Simulation summary

When interstitial Cu in BaCu2Se2 [Pnma] (in the growth that favours it most) is calculated with r2SCAN with HSE06 band edges, the defect formation energy of the +1 charge state for EF at the valence band edge is 0.60 eV, the defect formation energy of the 0 charge state for EF at the valence band edge is 2.18 eV and the defect formation energy of the -1 charge state for EF at the valence band edge is 3.87 eV.
When the interface between CuZn(110) and ε-TaN-type TaN(11−20) is calculated with r2SCAN+rVV10, the reversible work per unit area to separate the interface into two free surfaces is 1.70 J/m², the work of adhesion (lesser of the work of separation and twice the metal surface energy) is 1.70 J/m², the angle of contact is 87 deg and the interfacial spacing d is 1.95 Å.
When CuMnFeS4 [P4_122, No. 91] is calculated with DFT-r2SCAN, the principal component of the electric field gradient at the copper site is 0.42 ×10²¹ V/m², the η of the EFG at Cu is 0.86, the magnitude of the Cu quadrupole coupling constant is 2.24 MHz, the highest Cu NQR frequency is 1.25 MHz, the principal component of the electric field gradient at the manganese site is 0.33 ×10²¹ V/m² and the η of the EFG at Mn is 0.01.
When Mn at the Cu position in YCuBC [P4/nmm, No. 129] (1 of 8 replaced) is calculated with DFT-r2SCAN, the electronic density of states near the Fermi level (within about 0.4 eV) is 0.267 states/eV per atom.
Experimentally, CaCO3 (R-3c) has a Debye temperature of 494.5 K (calcite, single crystal, 298 K, from elastic constants, Hill average from single-crystal elastic constants, ultrasonic pulse). When calcite calcium carbonate is calculated with DFT-r2SCAN, the highest phonon frequency ω_max is 1560 cm⁻¹, the highest longitudinal-optic mode frequency at the Brillouin zone centre is 1560 cm⁻¹, the phonon band centre is 543 cm⁻¹, the Debye temp. (from avg. phonon frequency) is 1042 K, the widest gap in the phonon density of states is 316 cm⁻¹ and the phonon zero-point energy EZP is 101.0 meV per atom.
We ran DFT-r2SCAN on AgPd(SO4)2 [P-1, No. 2] and found that its G-modulus is 22.9 GPa, its E is 59.2 GPa, its Poisson ratio (ν) is 0.29, its ρ_calc is 4.71 g/cm^3, its modulus of hydrostatic compression is 40.5 GPa and its AU is 1.4.
In experiments on WSi2 (I4/mmm), the plasma energy is 1.8 eV (along c, optical). When tetragonal tungsten disilicide [I4/mmm, No. 139] is calculated with DFT-r2SCAN, the Drude plasma frequency is 2.7 eV, the rms Fermi velocity √⟨v_F²⟩ is 0.77 ×10⁶ m/s, the electron–phonon coupling-weighted log-average phonon energy ħω_log is 25 meV, the coupling-weighted RMS phonon energy is 32 meV, the λ⟨(ħω)²⟩ is 82 meV² and the λ-weighted median phonon energy is 24 meV.
We ran r2SCAN+rVV10 on rhombohedral Ga2O3(10-11) on tetragonal GeO2(101) and found that its minimum atom–atom distance between film and substrate is 1.90 Å.
When Pd6AuBi [P4/mmm] is calculated with DFT-r2SCAN, the η of the EFG at Bi is 0.00.
When MgZr2Ga [P4/mmm, No. 123] is calculated with DFT-r2SCAN, the average partial charge on magnesium by Bader partitioning is 1.42 e, the average partial charge on zirconium by Bader partitioning is 0.26 e and the average partial charge on gallium by Bader partitioning is -1.90 e.
We ran r2SCAN+rVV10 on Cu3AgPO2 [P1] (remark: the magnetic order is undecided) and found that its highest magnetic moment on any atom is 0.72 μB, its saturation magnetisation μ_0M_s is 0.03 T, its absolute value of the spin polarization at EF is 13 % and its energy of the lowest non-ferromagnetic order relative to the ferromagnetic state is 0.0 meV per magnetic atom.
When NbOICl2 [C2, No. 5] is calculated with r2SCAN+rVV10, the energy above the ground-state hull is 0.0 meV per atom, the cohesive energy is 4.46 eV atom⁻¹, the ρ_calc is 3.96 g/cm^3 and the formation energy per atom including spin-orbit coupling is -1.721 eV atom⁻¹.